{"compound": "rhombohedral ScGaO2", "space_group": "No. 160", "method": "HSE06+D3", "cell volume (hexagonal axes) [Å³]": 163.6, "number of formula units Z": 3}
{"compound": "rhombohedral PdAg2Sn4", "space_group": "No. 166", "method": "PBEsol", "unit cell volume (hexagonal axes) [Å³]": 474.1, "number of atoms in the cell": 21}
{"compound": "orthorhombic TaP", "space_group": "No. 43", "method": "PBE", "unit-cell volume (Z = 8) [Å³]": 254.7}
{"compound": "monoclinic Mg2ZrO3", "space_group": "No. 11", "method": "r²SCAN", "cell volume V (48 atoms) [Å³]": 511.2}
{"compound": "orthorhombic CoCuSi2", "space_group": "No. 26", "method": "SevenNet-0 (machine-learned potential)", "remark": "doubtful: it relaxed to a cell whose proportions differ from the given one's by over 8%", "unit-cell volume [Å³]": 101.1, "number of formula units Z": 2, "volume per atom [Å³]": 12.63}
{"compound": "tetragonal HgAl2Te4", "space_group": "No. 82", "method": "LDA", "conventional cell volume (Z = 2) [Å³]": 433.0}
{"compound": "Sc6IrTeSe", "space_group": "P-62c", "method": "r²SCAN", "conventional cell volume [Å³]": 382.3, "number of formula units Z": 2, "volume per atom [Å³]": 21.24}
{"compound": "ZrNbAl", "space_group": "P4/nmm", "method": "PET-MAD-S 1.6 (machine-learned potential)", "unit cell volume [Å³]": 118.9, "number of atoms in the cell": 6}
{"compound": "tetragonal Pt4Pd5", "space_group": "No. 139", "method": "PET-MAD-S 1.6 (machine-learned potential)", "volume of the conventional unit cell [Å³]": 275.4, "number of atoms in the cell": 18}
{"compound": "delafossite CoPdO2", "space_group": "No. 166", "method": "r²SCAN", "volume of the conventional unit cell (hexagonal axes) [Å³]": 122.8, "number of atoms in the cell": 12}
{"compound": "monoclinic TiNi4Ga", "space_group": "No. 12", "method": "r²SCAN", "cell volume (12 atoms) [Å³]": 140.4}
{"compound": "trigonal SrCd2N2", "space_group": "No. 164", "method": "r²SCAN", "unit cell volume [Å³]": 83.31, "number of formula units Z": 1}
{"compound": "LaLuCl2Br4", "space_group": "C2", "method": "SevenNet-l3i5+D3(BJ) (machine-learned potential)", "volume of the conventional unit cell [Å³]": 550.3, "number of formula units Z": 2, "volume per atom [Å³]": 34.39}
{"compound": "LaScAl2", "space_group": "Fm-3m", "method": "TPSS", "unit cell volume (16 atoms) [Å³]": 366.0, "volume per atom [Å³]": 22.88}
{"compound": "tetragonal Co9Cl", "space_group": "No. 139", "method": "PBE", "volume of the unit cell [Å³]": 522.0, "number of formula units Z": 4, "volume per atom [Å³]": 13.05}
{"compound": "orthorhombic InGaTe3", "space_group": "No. 36", "method": "rVV10", "unit cell volume [Å³]": 669.5, "number of formula units Z": 4, "volume per atom [Å³]": 33.48}
{"compound": "HfNi2Si2", "space_group": "I4/mmm", "method": "HSEsol", "volume of the unit cell (10 atoms) [Å³]": 130.0, "volume per atom [Å³]": 13.00}
{"compound": "Ti2Ru3RhAl2", "space_group": "I-4m2", "method": "vdW-DF3-opt1", "unit-cell volume (Z = 2) [Å³]": 219.7}
{"compound": "tetragonal Cs4UO5", "space_group": "No. 87", "method": "r²SCAN", "unit cell volume (Z = 2) [Å³]": 473.4}
{"compound": "Ag2ZnSiSe2S2", "space_group": "C2", "method": "HSE06", "unit-cell volume (16 atoms) [Å³]": 361.9}
{"compound": "K2AgCl", "space_group": "Cmcm", "method": "SevenNet-0 (machine-learned potential)", "remark": "doubtful: it relaxed to a cell whose proportions differ from the given one's by over 8%", "cell volume [Å³]": 602.9, "number of atoms in the cell": 16}
{"compound": "In3B2P4Sb", "space_group": "R3m", "method": "PET-OMat-S (machine-learned potential)", "conventional cell volume (hexagonal axes, Z = 3) [Å³]": 605.7}
{"compound": "cubic ordered CdTe0.25Se0.75", "space_group": "No. 215", "method": "bond-order (force field)", "cell volume (8 atoms) [Å³]": 232.7, "volume per atom [Å³]": 29.08}
{"compound": "orthorhombic SrZrSe3", "space_group": "No. 62", "method": "PBEsol", "cell volume V (20 atoms) [Å³]": 497.8}